- ordered Ga0.5Al0.5P (No. 160): PET-OMAD-S (machine-learned potential) ΔEf -0.5 eV/atom
- Sn2GeSiO8 (Imm2): MACE-MPA-0+D3(BJ) (machine-learned potential) ΔEf -2.1 eV/atom
- Ca2MgO6W (No. 12): r2SCAN ΔEf -3.0 eV/atom
- Cu3S6Tl (No. 65): LDA (remark: doubtful: it includes the strain energy of another functional's geometry) ΔEf -0.1 eV/atom